First-principles data

r2SCAN+U+rVV10 predicts that Rb2MnBr4 (space group I4/mmm) has a ΔH_f of -1.69 eV atom⁻¹.
r2SCAN+rVV10 predicts that CsCl4F (space group C2/m) has a ΔH_f of -1.09 eV atom⁻¹.
r2SCAN gives Mn5Si3 (space group I4/mcm) a ΔH_f of -0.32 eV atom⁻¹. In experiments on Mn5Si3 (P63/mcm), the formation enthalpy is -242 kJ/mol (298 K).
mBEEF gives TiMo2CN2 (space group P3m1) (remark: doubtful: it includes the strain energy of another functional's geometry) a ΔH_f of -0.60 eV atom⁻¹.
HSE06 gives TlLa11Nb4O28 (space group P1) a ΔH_f of -3.23 eV atom⁻¹.
r2SCAN predicts that K3Sr5Ge4Ta4O24 (space group R-3m) has a ΔH_f of -2.72 eV atom⁻¹.
HSE06 predicts that Mg2LaPd (space group Cmcm) has a ΔH_f of -0.63 eV atom⁻¹.
r2SCAN gives YSc2HfP4 (space group P2/m) a ΔH_f of -1.67 eV atom⁻¹.